{"compound": "La2Ni4InSb3", "space_group": "P-4m2", "method": "r²SCAN", "states at Fermi level with spin-orbit coupling [per eV per atom]": 0.49}
{"compound": "Ti4GeN2S", "space_group": "P-6m2", "method": "r²SCAN", "width of hyperbolic range [eV]": 0.00, "mean interband ε2 from 800 to 2500 nm": 37}
{"compound": "CsCu3S2", "space_group": "P-3m1", "method": "r²SCAN+rVV10", "mean on site force constant (Cs) [N/m]": 30, "mean on site force constant (Cu) [N/m]": 118, "mean on site force constant (S) [N/m]": 162}
{"compound": "NaSb3O4Br2", "space_group": "Amm2", "method": "HSE", "computed band gap [eV]": 2.44}
{"compound": "C8H32Mg2N2O24", "space_group": "P-1", "method": "r²SCAN+rVV10", "field gradient Vzz (N) [×10²¹ V/m²]": -9.80, "field gradient's asymmetry (N)": 0.37, "quadrupole coupling size (N) [MHz]": 4.84, "highest NQR line (N) [MHz]": 4.09, "field gradient Vzz (Mg) [×10²¹ V/m²]": -0.39, "field gradient's asymmetry (Mg)": 0.20}
{"compound": "C6H4N8O3", "space_group": "C2/c", "method": "r²SCAN+rVV10", "energy above hull [meV/atom]": 548, "cohesive energy [eV/atom]": 4.78, "density [g/cm³]": 1.82}
{"compound": "CsNaCdSe2", "space_group": "I-4m2", "method": "r²SCAN", "formation energy [eV per atom]": -1.16}
{"compound": "Gd2Si2O7", "space_group": "Pnma", "system": "(210) surface, ending in O over O, from the bulk band edges", "method": "r²SCAN", "surface electron affinity [eV]": 2.92}
{"compound": "Rb2In3", "space_group": "I4/mmm", "method": "r²SCAN shifted to the HSE06 gap", "computed onset above band gap [eV]": 0.20, "onset of direct absorption at 10 per μm [eV]": 1.01, "direct absorption at 589 nm [per μm]": 78, "efficiency of an ideal solar cell 0.5 μm thick by direct absorption [%]": 12.7}
{"compound": "AgCrHfS4", "space_group": "P2", "method": "r²SCAN", "energy above hull [meV/atom]": 24, "cohesive energy [eV/atom]": 4.68, "density [g/cm³]": 5.40, "formation energy with spin-orbit coupling [eV/atom]": -1.172}
{"compound": "ZrFeCo", "space_group": "Imma", "method": "r²SCAN", "nearest neighbours (Fe–Fe) [Å]": 2.45, "nearest neighbours (Fe–Co) [Å]": 2.47, "nearest neighbours (Zr–Fe) [Å]": 2.85}
{"compound": "AgCd2GaS4", "space_group": "Pmn21", "method": "r²SCAN shifted to the HSE06 gap", "computed onset above band gap [eV]": 0.09, "onset of direct absorption at 10 per μm [eV]": 3.73, "direct absorption at 589 nm [per μm]": 0.00, "efficiency of an ideal solar cell 0.5 μm thick by direct absorption [%]": 15.9}
{"compound": "Sc5Ir6Al", "space_group": "Immm", "method": "GGA-PBEsol", "formation energy [eV per atom]": -0.98}
{"compound": "NbPt2Cu", "space_group": "Pmmn", "method": "r²SCAN", "electrons per atom (filled shells, Nb 4d)": 4.2, "band centre from the Fermi level (filled shells, Nb 4d) [eV]": -3.52, "electrons per atom (filled shells, Pt 5d)": 8.9, "band centre from the Fermi level (filled shells, Pt 5d) [eV]": -4.19, "electrons per atom (filled shells, Cu 3d)": 9.7, "band centre from the Fermi level (filled shells, Cu 3d) [eV]": -3.22}
{"compound": "ScCo2", "space_group": "Fd-3m", "system": "nonmagnetic calculation", "method": "r²SCAN", "density [g/cm³]": 6.94, "cohesive energy [eV/atom]": 4.62, "states at Fermi level [per eV per atom]": 0.97}
{"compound": "NH4Te2", "space_group": "I-42m", "method": "r²SCAN+rVV10", "plasma frequency [eV]": 6.70, "rms Fermi velocity [×10⁵ m/s]": 15.2, "resistivity times mean free path [×10⁻¹⁶ Ω m²]": 17.8, "lowest plasma frequency [eV]": 0.31, "highest plasma frequency [eV]": 8.20, "resistivity times mean free path along best axis [×10⁻¹⁶ Ω m²]": 11.9}
{"compound": "alpha-strontium aluminate", "method": "r²SCAN", "strongest infrared line [cm-1]": 810, "strongest infrared line's intensity [km/mol]": 331, "total infrared intensity [km/mol]": 4184, "highest polar longitudinal frequency [cm-1]": 938}
{"compound": "Mo(SO4)2", "space_group": "P-1", "method": "r²SCAN+U+rVV10", "mean Bader basin volume (Mo) [Å³]": 11.8, "mean Bader basin volume (S) [Å³]": 3.6, "mean Bader basin volume (O) [Å³]": 15.1}
{"compound": "pyrite-type silicon diarsenide", "lab value": "SiAs2 (Pbam): density 4.3 g/cm³", "method": "r²SCAN", "shear modulus [GPa]": 56.2, "Young's modulus [GPa]": 140, "Poisson ratio": 0.24, "density [g/cm³]": 5.32, "hydrostatic bulk modulus [GPa]": 89.7, "universal anisotropy index": 0.45}
{"compound": "Al3SbAs2", "space_group": "I-4m2", "method": "DFT-LDA", "hole mass (harmonic mean over directions) [m_e]": 0.213}
{"compound": "Ta2Ru3In", "space_group": "P4/mmm", "method": "r²SCAN", "plasma frequency [eV]": 3.27, "rms Fermi velocity [×10⁵ m/s]": 3.68, "resistivity times mean free path [×10⁻¹⁶ Ω m²]": 18.4, "lowest plasma frequency [eV]": 0.99, "highest plasma frequency [eV]": 3.94, "resistivity times mean free path along best axis [×10⁻¹⁶ Ω m²]": 12.8}
{"compound": "AgUO2(AsO4)", "space_group": "P-1", "method": "r²SCAN", "formation energy [eV per atom]": -2.02}
{"compound": "BaNb2O4", "space_group": "Pbcm", "system": "oxygen vacancy defect, Wyck. 4d, x/a = 0.48, y/b = 0.65, z/c = 0.25", "method": "r²SCAN with HSE06 band edges", "relaxation energy (hole capture at charge -1) [eV]": 0.21, "mean phonon energy (hole capture at charge -1) [meV]": 37}
{"compound": "SrMnN3", "space_group": "Cmcm", "method": "r²SCAN", "computed band gap [eV]": 0.00}
{"compound": "chromium(II) orthosilicate (Cr2SiO4)", "space_group": "Fddd", "method": "r²SCAN+U and HSE06", "highest polar longitudinal frequency [cm-1]": 1022}
{"compound": "NbVPd", "space_group": "P-1", "method": "r²SCAN", "states at the Fermi level [per eV per atom]": 0.87}
{"compound": "CdTiP2O8", "space_group": "C2/m", "method": "GGA-PBEsol", "volume [Å³ per atom]": 12.2}
{"compound": "Cd3BeS4", "space_group": "I-42m", "system": "electron carriers", "method": "HSE06 with spin–orbit coupling", "Seebeck coefficient at 300 K (doping 1e+18 per cm³) [μV/K]": -296, "Seebeck coefficient at 300 K (doping 1e+19 per cm³) [μV/K]": -123, "Seebeck coefficient at 300 K (doping 1e+20 per cm³) [μV/K]": -32}
{"compound": "K2Co2PdO6", "space_group": "C2/m", "method": "r²SCAN+U shifted to the HSE06 gap", "refractive index at 589 nm (perpendicular to the ab plane)": 2.09, "refractive index at 589 nm (along b)": 2.48, "refractive index at 589 nm (along a)": 2.48}
{"compound": "SrCuAg", "space_group": "I-4m2", "method": "r²SCAN", "absorption of a small sphere in water (400 to 700 nm) [μm²/μm³]": 32, "absorption of a small sphere in water (700 to 1350 nm) [μm²/μm³]": 6.4}
{"compound": "La10Sb3Te3", "space_group": "P-62m", "method": "r²SCAN+rVV10", "interband ε2 (3 eV)": 9.1, "interband ε2 (5 eV)": 8.6}
{"compound": "Cr2Pd6Cu", "space_group": "Fmmm", "system": "migration of the palladium vacancy, path: the easiest", "method": "r²SCAN on a learned potential's paths", "migration barrier [eV]": 1.06}